DFT results

Zr2VAu (space group #123) | r2SCAN | reflectance at a wavelength of 450 nm: 45 % | reflectance at a wavelength of 550 nm: 51 % | reflectance at a wavelength of 633 nm: 54 % | reflectance at a wavelength of 650 nm: 54 %
La3CoSn7 (space group #38) | r2SCAN | reflectance at a wavelength of 450 nm: 55 % | reflectance at a wavelength of 550 nm: 56 % | reflectance at a wavelength of 633 nm: 59 % | reflectance at a wavelength of 650 nm: 59 %
HfAlB4 (space group P6/mmm) | r2SCAN | reflectance at a wavelength of 450 nm: 40 % | reflectance at a wavelength of 550 nm: 41 % | reflectance at a wavelength of 633 nm: 46 % | reflectance at a wavelength of 650 nm: 47 %
Mg8Zn2Ga (space group C2/m) | r2SCAN | reflectance at a wavelength of 450 nm: 83 % | reflectance at a wavelength of 550 nm: 82 % | reflectance at a wavelength of 633 nm: 80 % | reflectance at a wavelength of 650 nm: 80 %
Mg2Ni3Ga2 (space group #166) | r2SCAN | reflectance at a wavelength of 450 nm: 38 % | reflectance at a wavelength of 550 nm: 55 % | reflectance at a wavelength of 633 nm: 62 % | reflectance at a wavelength of 650 nm: 62 %
SrIrIn6 (space group #123) | r2SCAN | reflectance at a wavelength of 450 nm: 61 % | reflectance at a wavelength of 550 nm: 56 % | reflectance at a wavelength of 633 nm: 54 % | reflectance at a wavelength of 650 nm: 53 %
NdB2C2 (space group P4/mbm) | r2SCAN | reflectance at a wavelength of 450 nm: 24 % | reflectance at a wavelength of 550 nm: 24 % | reflectance at a wavelength of 633 nm: 30 % | reflectance at a wavelength of 650 nm: 32 %
Y3Rh7P4 (space group #12) | r2SCAN | reflectance at a wavelength of 450 nm: 46 % | reflectance at a wavelength of 550 nm: 52 % | reflectance at a wavelength of 633 nm: 52 % | reflectance at a wavelength of 650 nm: 52 %